DFT results

compound  space group  case  method  result  experiment
ordered InSb0.5As0.5  P-4m2  +3% uniaxial strain along [001]  WC  lowest optical phonon at the zone centre (negative if imaginary) 33.14 cm⁻¹  -
BAl2As3  I-4m2  -  PBEsol  lowest optical phonon at the zone centre (negative if imaginary) 79.90 cm⁻¹; mean lattice thermal conductivity at 300 K 37.99 W/(m K); lattice thermal conductivity across the c axis at 300 K 44.47 W/(m K); mean lattice thermal conductivity at 300 K with a single isotope of each element 38.36 W/(m K)  -
ordered AlAs0.5Sb0.5  P-4m2  -  PBE  lowest optical phonon at the zone centre (negative if imaginary) 81.95 cm⁻¹  -
ordered Sn0.2Si0.8C  I-4m2  -  PBE  lowest optical phonon at the zone centre (negative if imaginary) 145.7 cm⁻¹  -
rhombohedral KNbO3  -  at 6 GPa  PBEsol  lowest optical phonon at the zone centre (negative if imaginary) 149.0 cm⁻¹; mean electronic relative permittivity 5.836; long-wavelength refractive index (mean over directions) 2.416; birefringence (extraordinary less ordinary index) -0.054  KNbO3 (Amm2) at ambient pressure: electronic permittivity = 4.5 (single crystal, at 1060 nm, square of refractive index at 1.06 um), refractive index = 2.3; KNbO3 (orthorhombic, Amm2) at ambient pressure: size of the birefringence = 0.1323 (single crystal, at 1064 nm)
B2AsSb  P-4m2  at 4 GPa  PBEsol  lowest optical phonon at the zone centre (negative if imaginary) 152.6 cm⁻¹; mean lattice thermal conductivity at 300 K 313.0 W/(m K); lattice thermal conductivity across the c axis at 300 K 360.1 W/(m K); lattice thermal conductivity along the c axis at 300 K 218.8 W/(m K); mean lattice thermal conductivity at 300 K with a single isotope of each element 399.2 W/(m K)  -
TiTaVC2 (titanium tantalum vanadium carbide)  R3m  -  PET-OMat-S (machine-learned potential)  lowest optical phonon at the zone centre (negative if imaginary) 130.8 cm⁻¹  -
rock-salt HfN  Fm-3m  -0.8% uniaxial strain along [110]  PBEsol  lowest optical phonon at the zone centre (negative if imaginary) 501.3 cm⁻¹; electron-phonon coupling constant λ 0.716; electrons' mean free path at 300 K 6.124 nm  -
2H-SnS2  P-3m1  +1% biaxial strain in the (0001) plane  LDA  lowest optical phonon at the zone centre (negative if imaginary) 200.6 cm⁻¹  -
WAlN2 (tungsten aluminum nitride)  P3m1  -  PBEsol  lowest optical phonon at the zone centre (negative if imaginary) 172.3 cm⁻¹  -
InBN2  P-4m2  -  PBE  lowest optical phonon at the zone centre (negative if imaginary) 239.8 cm⁻¹  -
TaSe2 (tantalum selenide)  P6_3/mmc  on the lattice of TaS2  PBE+D3(BJ)  lowest optical phonon at the zone centre (negative if imaginary) 43.01 cm⁻¹  -
rock-salt TiN  Fm-3m  -3.6% uniaxial strain along [110]  GFN1-xTB (tight binding)  lowest optical phonon at the zone centre (negative if imaginary) 256.4 cm⁻¹  -
TaNbN (tantalum niobium nitride)  P4/nmm  -  PET-OMat-S (machine-learned potential)  lowest optical phonon at the zone centre (negative if imaginary) 87.88 cm⁻¹  -
MgSO4  I-4  -  PBEsol  lowest optical phonon at the zone centre (negative if imaginary) 81.22 cm⁻¹  -
ordered Ga0.5Al0.5Sb  P-4m2  -  PET-OMat-S (machine-learned potential)  lowest optical phonon at the zone centre (negative if imaginary) 61.61 cm⁻¹; mean lattice thermal conductivity at 300 K 30.65 W/(m K); lattice thermal conductivity across the c axis at 300 K 31.46 W/(m K); lattice thermal conductivity along the c axis at 300 K 29.03 W/(m K); mean lattice thermal conductivity at 300 K with a single isotope of each element 31.17 W/(m K)  -